DFT results

* Ag5Al2 intermetallic [C2/m]: DFT-r2SCAN (remark: metallic, and in good metals electrons carry most of the heat) bulk over shear modulus 3.89, longitudinal sound speed 4.14 km/s, transverse sound speed 1.81 km/s, mean sound speed 2.05 km/s, Debye temperature 239 K, minimum lattice thermal conductivity 0.66 W/(m K)
* ZrNiAs (zirconium nickel arsenide) [P-6m2]: DFT-r2SCAN (remark: metallic, and in good metals electrons carry most of the heat) bulk over shear modulus 1.97, longitudinal sound speed 5.90 km/s, transverse sound speed 3.25 km/s, mean sound speed 3.62 km/s, Debye temperature 428 K, minimum lattice thermal conductivity 1.1 W/(m K)